DFT results

Formula; Symmetry; Functional; Remark; Result
orthorhombic MgPd5Ga2; No. 69; SG4; -; "unit cell volume 467.3 Å³; number of formula units Z 4"
cubic NaBaAs; No. 216; r²SCAN+rVV10; -; "conventional cell volume 414.0 Å³; number of atoms in the cell 12"
wurtz-stannite Cu2CdSiSe4; -; r²SCAN; -; "cell volume 358.6 Å³; number of formula units Z 2"
KMgI3; R-3c; r²SCAN+rVV10; -; "volume of the unit cell (hexagonal axes, 30 atoms) 1110 Å³; volume per atom 36.99 Å³"
trigonal Ru3AlNi2; No. 156; r²SCAN+rVV10; -; "cell volume (6 atoms) 75.42 Å³; volume per atom 12.57 Å³"
tetragonal Li3SrCuN2; No. 109; r²SCAN; -; "unit-cell volume 377.7 Å³; number of formula units Z 4"
triclinic ZrTaSi2C4; No. 1; r²SCAN; -; "unit cell volume 197.2 Å³; number of atoms in the cell 16; volume per atom 12.32 Å³"
beta-quartz germanium dioxide; No. 180; MACE-MPA-0 (machine-learned potential); -; "unit cell volume 150.9 Å³; number of formula units Z 3"
Cu2CoAl3; P4/mmm; r²SCAN; -; "conventional cell volume 74.36 Å³; number of atoms in the cell 6"
YO; P63/mmc; r²SCAN; -; unit cell volume (4 atoms) 56.18 Å³
orthorhombic KC; No. 71; GGA-PBEsol; -; "unit cell volume 202.0 Å³; number of formula units Z 4"
triclinic HgAlBr4; No. 2; r²SCAN+D3(BJ); -; cell volume (12 atoms) 373.6 Å³
rhombohedral PdGaO2; No. 166; optB88-vdW; -; "cell volume V (hexagonal axes, Z = 3) 141.4 Å³; volume per atom 11.79 Å³"
tetragonal Fe3Zn; No. 123; GGA-PBEsol; doubtful: it relaxed to a cell whose proportions differ from the given one's by over 8%; conventional cell volume (Z = 1) 43.93 Å³
MnAu2; I4/mmm; HSE; -; "conventional cell volume 102.9 Å³; number of atoms in the cell 6"
hexagonal Ti4TaN5; No. 187; r²SCAN; -; "conventional cell volume 97.60 Å³; number of formula units Z 1; volume per atom 9.760 Å³"